{"formula": "MgHfH4", "sg": "R-3m", "xc": "GGA-PBEsol", "resistivity at 300 K of a square wire 8 nm wide, with spin-orbit coupling [μΩ cm]": 20.9}